Simulation summary

PBE+U gives triclinic Sr5Co2TaO10 in P1, triclinic a unit cell volume (18 atoms) of 275.8 Å³ and a volume per atom of 15.32 Å³. PBEsol predicts that orthorhombic Ta3MgN in Cmcm, orthorhombic has a unit cell volume (20 atoms) of 306.0 Å³. LDA gives cubic Cs2CuBiF6 in Fm-3m, cubic a unit cell volume (40 atoms) of 680.6 Å³ and a volume per atom of 17.02 Å³. rVV10 gives hexagonal WNbS4 in P-6m2, hexagonal a unit cell volume of 115.8 Å³ and a number of atoms in the cell of 6. r2SCAN predicts that VCuAl in P4/nmm has a unit cell volume (Z = 2) of 79.34 Å³. LDA predicts that TaPtSe4 in C2/m has a unit cell volume of 256.9 Å³ and a number of formula units Z of 2. EAM (force field) gives gamma-TiAl a unit cell volume of 34.78 Å³ and a number of atoms in the cell of 2. PBEsol gives triclinic Li2AlGaS3Se in P1, triclinic a unit cell volume of 163.3 Å³ and a number of formula units Z of 1. LDA gives cubic Hg3Sb in Pm-3m, cubic a unit cell volume of 91.33 Å³ and a number of atoms in the cell of 4. r2SCAN predicts that rhombohedral Cu3Ti3S8 in R-3m, rhombohedral has a unit cell volume (hexagonal axes) of 742.1 Å³ and a number of atoms in the cell of 42. r2SCAN predicts that rhombohedral TiZr3S6Se2 in R-3m, rhombohedral has a unit cell volume (hexagonal axes) of 847.4 Å³, a number of formula units Z of 3 and a volume per atom of 23.54 Å³. SevenNet-l3i5 (machine-learned potential) gives zinc-blende CdSe a unit cell volume (8 atoms) of 239.5 Å³ and a volume per atom of 29.94 Å³. HSE06 gives rhombohedral ScOF in R-3m, rhombohedral a unit cell volume (hexagonal axes, 18 atoms) of 195.1 Å³. PBE+D3(BJ) predicts that trigonal Bi2Te in P-3m1, trigonal has a unit cell volume (12 atoms) of 401.8 Å³ and a volume per atom of 33.48 Å³. PBE predicts that rhombohedral Na5Cl4Br in R-3m, rhombohedral has a unit cell volume (hexagonal axes, 30 atoms) of 730.1 Å³. PW91 predicts that tetragonal WMo2Pt in P4/mmm, tetragonal has a unit cell volume (4 atoms) of 62.91 Å³. MACE-MPA-0 (machine-learned potential) predicts that NpCuPO in P4/nmm has a unit cell volume (Z = 2) of 118.2 Å³ and a volume per atom of 14.78 Å³. SevenNet-0 (machine-learned potential) predicts that Ba6ZrO8 in Fm-3m has a unit cell volume of 1286 Å³ and a number of atoms in the cell of 60. OFR2 gives hexagonal ScN in P-6m2, hexagonal a unit cell volume of 23.17 Å³ and a number of formula units Z of 1. SevenNet-0 (machine-learned potential) predicts that Pb2NaCuS2F2 in P-4m2 has a unit cell volume (8 atoms) of 148.6 Å³. r2SCAN gives AuSnBi in F-43m a unit cell volume of 326.1 Å³ and a number of formula units Z of 4. r2SCAN+rVV10 predicts that orthorhombic Li3Ag2Cu in Amm2, orthorhombic has a unit cell volume (12 atoms) of 179.4 Å³ and a volume per atom of 14.95 Å³. PBEsol gives HfMnIr2 in Fm-3m a unit cell volume of 247.4 Å³ and a number of atoms in the cell of 16. r2SCAN predicts that tetragonal Y3PdAg2 in P4/mmm, tetragonal has a unit cell volume (6 atoms) of 138.0 Å³.